- monoclinic La4SnAsSe2 (space group P2/m): r2SCAN+rVV10 states at the Fermi level per eV per atom of its element (La 5d) 0.43, states at the Fermi level per eV per atom of its element (La 4f) 0.072, states at the Fermi level per eV per atom of its element (Sn 5s) 0.001, states at the Fermi level per eV per atom of its element (Sn 5p) 0.18, states at the Fermi level per eV per atom of its element (As 4s) 0.001, states at the Fermi level per eV per atom of its element (As 4p) 0.056
- tetragonal Zr6AuAl (space group P4/mmm): r2SCAN states at the Fermi level per eV per atom of its element (Zr 4d) 0.90, states at the Fermi level per eV per atom of its element (Au 5d) 0.13, states at the Fermi level per eV per atom of its element (Al 3p) 0.18
- tetragonal BaIr2Sn2 (space group I4/mmm): r2SCAN states at the Fermi level per eV per atom of its element (Ba 5d) 0.22, states at the Fermi level per eV per atom of its element (Ir 5d) 0.25, states at the Fermi level per eV per atom of its element (Sn 5s) 0.035, states at the Fermi level per eV per atom of its element (Sn 5p) 0.19
- monoclinic Sc6SbAs2Se3 (space group C2/m): r2SCAN states at the Fermi level per eV per atom of its element (Sc 3d) 0.72, states at the Fermi level per eV per atom of its element (Sb 5s) 0.004, states at the Fermi level per eV per atom of its element (Sb 5p) 0.10, states at the Fermi level per eV per atom of its element (As 4s) 0.003, states at the Fermi level per eV per atom of its element (As 4p) 0.046, states at the Fermi level per eV per atom of its element (Se 4p) 0.062
- cubic PdIn (space group Pm-3m): r2SCAN states at the Fermi level per eV per atom of its element (Pd 4d) 0.20, states at the Fermi level per eV per atom of its element (In 5s) 0.078, states at the Fermi level per eV per atom of its element (In 5p) 0.29
- orthorhombic LaMg4Al2 (space group Cmmm): r2SCAN states at the Fermi level per eV per atom of its element (La 5d) 0.91, states at the Fermi level per eV per atom of its element (La 4f) 0.097, states at the Fermi level per eV per atom of its element (Al 3p) 0.47
- tetragonal Ca2Pd4GeAs3 (space group P-4m2): r2SCAN states at the Fermi level per eV per atom of its element (Ca 3d) 0.29, states at the Fermi level per eV per atom of its element (Pd 4d) 0.40, states at the Fermi level per eV per atom of its element (Ge 4s) 0.12, states at the Fermi level per eV per atom of its element (Ge 4p) 0.39, states at the Fermi level per eV per atom of its element (As 4s) 0.054, states at the Fermi level per eV per atom of its element (As 4p) 0.58
- trigonal ScZrPt2Zn2 (space group P-3m1): r2SCAN states at the Fermi level per eV per atom of its element (Sc 3d) 0.68, states at the Fermi level per eV per atom of its element (Zr 4d) 0.92, states at the Fermi level per eV per atom of its element (Pt 5d) 0.19, states at the Fermi level per eV per atom of its element (Zn 3d) 0.008
- tetragonal Ni5Te4 (space group I4/m): r2SCAN states at the Fermi level per eV per atom of its element (Ni 3d) 0.77, states at the Fermi level per eV per atom of its element (Te 5s) 0.028, states at the Fermi level per eV per atom of its element (Te 5p) 0.52
- hexagonal SmAuPb (space group P6_3/mmc): r2SCAN states at the Fermi level per eV per atom of its element (Sm 5d) 0.74, states at the Fermi level per eV per atom of its element (Au 5d) 0.10, states at the Fermi level per eV per atom of its element (Pb 6s) 0.020, states at the Fermi level per eV per atom of its element (Pb 6p) 0.26
- LiRhAl2 (space group Fm-3m): r2SCAN states at the Fermi level per eV per atom of its element (Rh 4d) 0.43, states at the Fermi level per eV per atom of its element (Al 3p) 0.39
- tetragonal Ca6AuIn2 (space group P4_2/mnm): r2SCAN states at the Fermi level per eV per atom of its element (Ca 3d) 0.28, states at the Fermi level per eV per atom of its element (Au 5d) 0.020, states at the Fermi level per eV per atom of its element (In 5s) 0.015, states at the Fermi level per eV per atom of its element (In 5p) 0.24
- orthorhombic Mg3IrAg (space group Cmcm): r2SCAN states at the Fermi level per eV per atom of its element (Ir 5d) 0.51, states at the Fermi level per eV per atom of its element (Ag 4d) 0.041
- PbPdNpSe3 (space group P21/m): r2SCAN+rVV10 states at the Fermi level per eV per atom of its element (Pb 6s) 0.002, states at the Fermi level per eV per atom of its element (Pb 6p) 0.009, states at the Fermi level per eV per atom of its element (Pd 4d) 0.10, states at the Fermi level per eV per atom of its element (Np 6d) 0.024, states at the Fermi level per eV per atom of its element (Np 5f) 0.30, states at the Fermi level per eV per atom of its element (Se 4p) 0.038
- orthorhombic AgZn2Al3 (space group Cmc2_1): r2SCAN states at the Fermi level per eV per atom of its element (Ag 4d) 0.036, states at the Fermi level per eV per atom of its element (Zn 3d) 0.010, states at the Fermi level per eV per atom of its element (Al 3p) 0.23
- orthorhombic ZrIr (space group Cmcm): r2SCAN states at the Fermi level per eV per atom of its element (Zr 4d) 0.26, states at the Fermi level per eV per atom of its element (Ir 5d) 0.20
- tetragonal HfV2Al4 (space group I4/mmm): r2SCAN states at the Fermi level per eV per atom of its element (Hf 5d) 0.69, states at the Fermi level per eV per atom of its element (V 3d) 0.32, states at the Fermi level per eV per atom of its element (Al 3p) 0.078
- hollandite RbCr4O8: r2SCAN+U states at the Fermi level per eV per atom of its element (Cr 3d) 0.34, states at the Fermi level per eV per atom of its element (O 2p) 0.15
- monoclinic Sr3NiIn3 (space group C2/m): r2SCAN states at the Fermi level per eV per atom of its element (Sr 4d) 0.43, states at the Fermi level per eV per atom of its element (Ni 3d) 0.53, states at the Fermi level per eV per atom of its element (In 5s) 0.035, states at the Fermi level per eV per atom of its element (In 5p) 0.61
- monoclinic Ag6Sn5 (space group C2/c): r2SCAN states at the Fermi level per eV per atom of its element (Ag 4d) 0.061, states at the Fermi level per eV per atom of its element (Sn 5s) 0.088, states at the Fermi level per eV per atom of its element (Sn 5p) 0.53
- ScPdP (space group Pnma): r2SCAN states at the Fermi level per eV per atom of its element (Sc 3d) 0.071, states at the Fermi level per eV per atom of its element (Pd 4d) 0.011, states at the Fermi level per eV per atom of its element (P 3p) 0.008
- BaMg2PtGa (space group P4/mmm): r2SCAN states at the Fermi level per eV per atom of its element (Ba 5d) 0.64, states at the Fermi level per eV per atom of its element (Pt 5d) 0.15, states at the Fermi level per eV per atom of its element (Ga 4s) 0.015, states at the Fermi level per eV per atom of its element (Ga 4p) 0.28
- cubic CuMn2Se2S2 (space group F-43m): r2SCAN states at the Fermi level per eV per atom of its element (Cu 3d) 0.23, states at the Fermi level per eV per atom of its element (Mn 3d) 0.33, states at the Fermi level per eV per atom of its element (Se 4p) 0.38, states at the Fermi level per eV per atom of its element (S 3p) 0.37
- antiperovskite Ti3TlC: r2SCAN states at the Fermi level per eV per atom of its element (Ti 3d) 0.92, states at the Fermi level per eV per atom of its element (Tl 6s) 0.00, states at the Fermi level per eV per atom of its element (Tl 6p) 0.023, states at the Fermi level per eV per atom of its element (C 2p) 0.031
- Mo8P5 (space group Pm): r2SCAN states at the Fermi level per eV per atom of its element (Mo 4d) 0.78, states at the Fermi level per eV per atom of its element (P 3p) 0.068
- monoclinic Zr2RhAu6 (space group C2/m): r2SCAN states at the Fermi level per eV per atom of its element (Zr 4d) 0.68, states at the Fermi level per eV per atom of its element (Rh 4d) 0.34, states at the Fermi level per eV per atom of its element (Au 5d) 0.077
- tetragonal Sr2Au4GeSi3 (space group P-4m2): r2SCAN states at the Fermi level per eV per atom of its element (Sr 4d) 0.31, states at the Fermi level per eV per atom of its element (Au 5d) 0.12, states at the Fermi level per eV per atom of its element (Ge 4s) 0.11, states at the Fermi level per eV per atom of its element (Ge 4p) 0.34, states at the Fermi level per eV per atom of its element (Si 3p) 0.48
- tetragonal CaNi4Si6 (space group I-42m): r2SCAN states at the Fermi level per eV per atom of its element (Ca 3d) 0.25, states at the Fermi level per eV per atom of its element (Ni 3d) 0.28, states at the Fermi level per eV per atom of its element (Si 3p) 0.26
- Tl3NpSn2S6 (space group C2/m): r2SCAN+rVV10 states at the Fermi level per eV per atom of its element (Tl 6s) 0.045, states at the Fermi level per eV per atom of its element (Tl 6p) 0.10, states at the Fermi level per eV per atom of its element (Np 6d) 0.30, states at the Fermi level per eV per atom of its element (Np 5f) 0.49, states at the Fermi level per eV per atom of its element (Sn 5s) 0.65, states at the Fermi level per eV per atom of its element (Sn 5p) 0.020
- CaLa2Te3 (space group Immm): r2SCAN+rVV10 states at the Fermi level per eV per atom of its element (Ca 3d) 0.22, states at the Fermi level per eV per atom of its element (La 5d) 1.01, states at the Fermi level per eV per atom of its element (La 4f) 0.19, states at the Fermi level per eV per atom of its element (Te 5s) 0.003, states at the Fermi level per eV per atom of its element (Te 5p) 0.062
- SrRhCuSb2 (space group P4/nmm): r2SCAN states at the Fermi level per eV per atom of its element (Sr 4d) 0.22, states at the Fermi level per eV per atom of its element (Rh 4d) 0.63, states at the Fermi level per eV per atom of its element (Cu 3d) 0.11, states at the Fermi level per eV per atom of its element (Sb 5s) 0.073, states at the Fermi level per eV per atom of its element (Sb 5p) 0.41
- tetragonal NbAgGa2 (space group P4/mmm): r2SCAN states at the Fermi level per eV per atom of its element (Nb 4d) 0.57, states at the Fermi level per eV per atom of its element (Ag 4d) 0.039, states at the Fermi level per eV per atom of its element (Ga 4s) 0.032, states at the Fermi level per eV per atom of its element (Ga 4p) 0.095